1. cubic TiTaFeCo [#216], (001) plane strained biaxially by -3%, remaining dimensions unchanged: PBEsol+DMFT electronic heat capacity coefficient γ 18.388 mJ/(mol K²)